Within DFT-r2SCAN, platinum replacing titanium in AlB2-type titanium diboride [P6/mmm] (1 in every 8 substituted) is found to have a lattice constant a of 3.036 Å, a lattice constant c of 3.246 Å, a mean distance from the doped site to its 12 nearest neighbours of 2.440 Å and a change in volume per atom of 1.480 %.

Within r2SCAN with HSE06 band edges, TaSi₂ in contact with SiGe (110) is found to have an electron barrier of 0.73 eV and a hole barrier of 0.30 eV.

Within DFT-r2SCAN, Pd7Pt2 [P-31m] is found to have a nearest neighbours (Pd–Pd) of 2.76 Å and a nearest neighbours (Pd–Pt) of 2.77 Å.

Within DFT-r2SCAN, tetragonal Zn₄Ca₂GeSi₃ [P4̄m2] is found to have an electrons per atom (filled shells, Si 3p) of 4.0 and a band centre from the Fermi level (filled shells, Si 3p) of -3.24 eV.

hexagonal Sn₅Ti₆ [P6₃/mmc] was studied in DFT-r2SCAN, where its unscreened plasma energy of free electrons equals 1.82 eV, its least unscreened plasma energy over polarisations equals 1.53 eV, its lowest plasmon equals 16.90 eV, its sunlight absorbed by an opaque piece equals 47 %, its daylight through a 10 nm film equals 29 % and its width of hyperbolic range equals 0.00 eV.

Within DFT-r2SCAN, Fe substituting for Pt (site 2 of 2) in a sheet of HfPt3Se8 (1 in 9) is found to have a net spin moment of the cell of 1.993 μB and a largest spin moment on one atom of 2.094 μB.

tetragonal Au₂PtY [I4/mmm] was studied in DFT-r2SCAN, where its permittivity at 633 nm (ε1) equals 2.1 and its permittivity at 633 nm (ε2) equals 24.

Within DFT-r2SCAN, TlCaIO6 [P-31c] is found to have a mean electron mass of 0.43 electron masses.

orthorhombic YNaGeO₄ [Pnma] (T = 600 K) was studied in DFT-r2SCAN, where its frequency below which heat is carried in 100 nm grains (50%) equals 77 cm-1 and its frequency below which heat is carried in 100 nm grains (90%) equals 219 cm-1.

hexagonal GaNi₆Mn [P6̄m2] was studied in PET-OMat-S (machine-learned potential), where its elastic constant C44 equals 55.24 GPa, its Poisson's ratio (Hill average) equals 0.315, its longitudinal speed of sound in a polycrystal equals 5.422 km/s, its transverse speed of sound in a polycrystal equals 2.817 km/s and its elastic Debye temperature equals 417.7 K.

wolframite-type scandium tantalate [P2/c] (+2.4% [010] uniaxial strain) was studied in G0W0+BSE, where its binding energy of the lowest direct exciton equals 0.644 eV, its energy of the lowest bright exciton equals 5.871 eV and its refractive index at 589 nm with excitons equals 2.201.

Within r2SCAN+U, K2Ni(SO4)2·6H2O [P21/c] is found to have an energy above hull of 0.0 meV/atom and a density of 2.27 g/cm³.